{"formula": "CsZn2AlTe4", "sg": "P2/c", "xc": "DD-r2SCANH with spin-orbit coupling", "DD-r2SCANH minimum direct gap minus fundamental gap [eV]": 0.00}
{"formula": "LaNi4ZnGa2", "sg": "R-3m", "xc": "r²SCAN", "La 5d orbital occupancy per atom": 2.3, "centre of gravity of the occupied La 5d states with respect to the Fermi energy [eV]": -2.02, "La 4f orbital occupancy per atom": 0.2, "centre of gravity of the occupied La 4f states with respect to the Fermi energy [eV]": -1.44, "Ni 3d orbital occupancy per atom": 8.9, "centre of gravity of the occupied Ni 3d states with respect to the Fermi energy [eV]": -1.95}
{"formula": "tetragonal SrO2(001) covered by tetragonal Sr2Nb5O9(001)", "xc": "r2SCAN+rVV10", "remark": "this method failed a lab check: work of separation", "W_sep [J/m^2]": 3.46}
{"formula": "chalcopyrite CuBSe2", "sg": "I-42d", "case": "-4.5% biaxial strain in the (100) plane", "xc": "vdW-DF-cx", "softest optical mode frequency at q = 0 (negative if unstable) [1/cm]": 12.06}
{"formula": "Nb5Rh4Cu", "sg": "P4/mmm", "xc": "r²SCAN", "Re εr at 633 nm wavelength": -1.0, "ε2 at 633 nm": 31}
{"formula": "BN", "sg": "Fmm2", "case": "(010) in-plane biaxial strain of -2%", "xc": "r2SCAN+rVV10", "computed Eg [eV]": 3.97, "observed": "unstrained BN (hexagonal (α-BN), P63/mmc): band gap 6.0 eV (approximate)"}
{"formula": "C11H17ClPd", "sg": "P-1", "xc": "r2SCAN+rVV10", "mean atomic volume [A^3/atom]": 8.3}
{"formula": "Ga7BN8", "sg": "Cm", "xc": "r²SCAN", "static dielectric constant ε0": 10.5}
{"formula": "In3Te4", "sg": "R-3m", "case": "(0001) in-plane biaxial strain of +0.5%", "xc": "HSE06+D3(BJ)", "computed Eg [eV]": 0.00}
{"formula": "alpha-LiGaO2", "xc": "r²SCAN", "B/G ratio": 1.61, "speed of longitudinal sound waves [km s⁻¹]": 7.09, "transverse wave speed cT [km s⁻¹]": 4.14, "average elastic wave velocity vm [km s⁻¹]": 4.59, "TD [K]": 662, "lower limit of lattice thermal conductivity [W/m·K]": 2.0, "observed": "LiGaO2 (orthorhombic, class 2mm, Pna21): transverse speed of sound 3500 m/s, or 3.5 km/s (piezoelectrically stiffened shear mode v4D)"}
{"formula": "LaMg2Ga2", "sg": "P4/mmm", "xc": "r²SCAN", "average Bader charge of La [e]": 1.40, "average Bader charge of Mg [e]": 1.29, "average Bader charge of Ga [e]": -1.98}
{"formula": "ThPa3C4", "sg": "Cmmm", "case": "spin-orbit: if heavy", "xc": "Eliashberg theory (on r2SCAN's linear response, with PBEsol's spin-orbit correction)", "Tc from the isotropic Eliashberg equations using r2SCAN with any SOC correction applied [K]": 10.5, "r2SCAN superconducting critical temperature from the anisotropic Eliashberg equations with any spin–orbit coupling (SOC) correction applied [K]": 13.6, "r2SCAN electron-phonon coupling constant λ including any spin-orbit correction": 0.83, "Allen-Dynes logarithmic average frequency ωln (r2SCAN, any SOC correction included) [meV]": 23.2, "Sommerfeld constant from r2SCAN with any spin-orbit coupling correction included [mJ/(mol K²)]": 30.27, "London magnetic penetration depth of the defect-free crystal (r2SCAN plus any SOC correction) [nm]": 70}
{"formula": "DyPdSb", "sg": "P63mc", "case": "holes in the valence band", "xc": "r2SCAN + spin-orbit coupling", "remark": "The undoped crystal's own electrons and holes change the coefficient by 10 μV/K or more up to 10²⁰ per cm³ at 300 K, up to 10²⁰ at 600 K and up to 10²⁰ at 900 K, and the second set's often at heavier doping and lower temperature too. Those values, of which some even have their sign reversed, hang on the overlap, and on giving electrons and holes the same relaxation time. In the DFT code and without spin-orbit coupling, HSE06 gives these bands no gap", "Seebeck coefficient at 600 K and a carrier concentration of 1e+18 cm⁻³ [μV K⁻¹]": -9, "Seebeck coefficient at 600 K and a carrier concentration of 1e+19 cm⁻³ [μV K⁻¹]": -7, "Seebeck coefficient at 600 K and a carrier concentration of 1e+20 cm⁻³ [μV K⁻¹]": 11, "Seebeck coefficient at 600 K and a carrier concentration of 1e+21 cm⁻³ [μV K⁻¹]": 33}
{"formula": "Cd2PtSn", "sg": "Cmc21", "case": "-0.5% [001] uniaxial strain", "xc": "r²SCAN", "computed Eg [eV]": 0.00}
{"formula": "La6CrGe2S14", "sg": "P1", "xc": "r²SCAN", "average on-site IFC (La) [N/m]": 114, "average on-site IFC (Cr) [N/m]": 97, "average on-site IFC (Ge) [N/m]": 267, "average on-site IFC (S) [N/m]": 113}
{"formula": "Zr4InC2Te", "sg": "P-6m2", "xc": "r²SCAN", "enthalpy of formation [eV atom⁻¹]": -0.92}